ordered Ta0.5Nb0.5Si2 (Cm) by PBEsol+DMFT => Sommerfeld coefficient 4.626 mJ/(mol K²)
CaTaSbO6 (P-31c) by r2SCAN meta-GGA => heat capacity Cv at 50 K 26.1 J/(mol K), heat capacity Cv at 100 K 67.5 J/(mol K), heat capacity Cv at 200 K 130.5 J/(mol K), heat capacity Cv at 298 K 167.4 J/(mol K), heat capacity Cv at 600 K 207.0 J/(mol K), heat capacity Cv at 1000 K 217.8 J/(mol K)
Sr2Pd5As2 (P4/mmm) by r2SCAN meta-GGA => hull distance 104 meV atom⁻¹, cohesive energy 4.03 eV per atom, DOS(EF) 0.40 per eV per atom, γ_band 8.37 mJ/(mol K²), density ρ 7.90 g/cm^3
NbNi9Sb2 (P4/mmm) by r2SCAN meta-GGA => hull distance 35 meV atom⁻¹, cohesive energy 4.59 eV per atom, DOS(EF) 0.47 per eV per atom, γ_band 13.4 mJ/(mol K²), density ρ 9.61 g/cm^3, energy of formation including the spin-orbit interaction -0.141 eV per atom
PdNiO2 (R-3m), -0.5% biaxial strain in the (0001) plane by PBEsol+DMFT => Sommerfeld coefficient 25.508 mJ/(mol K²)
Li10Zn4O9 (P42/nmc) by r2SCAN meta-GGA => lattice vibrational entropy at 50 K 14 J/(mol K), lattice vibrational entropy at 100 K 64 J/(mol K), lattice vibrational entropy at 200 K 214 J/(mol K), lattice vibrational entropy at 298 K 361 J/(mol K), lattice vibrational entropy at 600 K 699 J/(mol K), lattice vibrational entropy at 1000 K 978 J/(mol K)
CuInBi (F-43m) by r2SCAN meta-GGA => hull distance 141 meV atom⁻¹, cohesive energy 2.77 eV per atom, DOS(EF) 0.43 per eV per atom, γ_band 3.06 mJ/(mol K²), density ρ 9.06 g/cm^3, energy of formation including the spin-orbit interaction 0.103 eV per atom
HfNi11P (C2/m) by r2SCAN meta-GGA => hull distance 67 meV atom⁻¹, cohesive energy 4.91 eV per atom, DOS(EF) 1.01 per eV per atom, γ_band 31.1 mJ/(mol K²), density ρ 9.69 g/cm^3, energy of formation including the spin-orbit interaction -0.225 eV per atom
TaRhAuZn (I-4m2) by PBEsol+DMFT => Sommerfeld coefficient 11.060 mJ/(mol K²)
W2Co3Rh3 (Amm2) by r2SCAN meta-GGA => hull distance 83 meV atom⁻¹, cohesive energy 5.87 eV per atom, DOS(EF) 0.68 per eV per atom, γ_band 12.88 mJ/(mol K²), density ρ 13.64 g/cm^3, energy of formation including the spin-orbit interaction -0.059 eV per atom
TaHfWMo (F-43m) by PET-OMAD-S (machine-learned potential) => lowest q = 0 optical phonon frequency ν_opt (minus sign if imaginary) 117.6 cm⁻¹, mean coefficient of linear thermal expansion at T = 300 K 7.290 ppm/°C, overall Grueneisen parameter (T = 300 K) 1.739, Cp (300 K) 97.40 J/(mol K), entropy at 298.15 K 153.64 J/(mol K)
Ag2MnP2S6 (C2/c) by r2SCAN+rVV10 => lattice vibrational entropy at 50 K 51 J/(mol K), lattice vibrational entropy at 100 K 123 J/(mol K), lattice vibrational entropy at 200 K 245 J/(mol K), lattice vibrational entropy at 298 K 336 J/(mol K), lattice vibrational entropy at 600 K 513 J/(mol K), lattice vibrational entropy at 1000 K 649 J/(mol K)
MgV2O2F8 (C2/m) by r2SCAN+rVV10 => lattice vibrational entropy at 50 K 26 J/(mol K), lattice vibrational entropy at 100 K 81 J/(mol K), lattice vibrational entropy at 200 K 191 J/(mol K), lattice vibrational entropy at 298 K 282 J/(mol K), lattice vibrational entropy at 600 K 476 J/(mol K), lattice vibrational entropy at 1000 K 633 J/(mol K)
Mg2In8Bi (P4/mmm) by r2SCAN meta-GGA => cohesive energy 2.29 eV per atom, DOS(EF) 0.41 per eV per atom, γ_band 10.6 mJ/(mol K²), density ρ 6.72 g/cm^3, energy of formation including the spin-orbit interaction -0.025 eV per atom
K3Au3Sb2 (R-3m) by r2SCAN+rVV10 => heat capacity Cv at 50 K 117.6 J/(mol K), heat capacity Cv at 100 K 168.8 J/(mol K), heat capacity Cv at 200 K 190.4 J/(mol K), heat capacity Cv at 298 K 195.2 J/(mol K), heat capacity Cv at 600 K 198.4 J/(mol K), heat capacity Cv at 1000 K 199.2 J/(mol K)
Mg31MnO32 (Pm-3m) by harmonic phonons (r2SCAN, with PBEsol+U's Born charges) => r2SCAN ratio of the top to the bottom of the first phonon gap (1 if gapless) 1, zero-point vibrational energy (ZPVE) from the r2SCAN meta-GGA 73.7 meV atom⁻¹, vib. entropy (298 K, r2SCAN) 877 J/(mol K), lattice specific heat at 298 K in the harmonic approximation (r2SCAN) 1178 J/(mol K)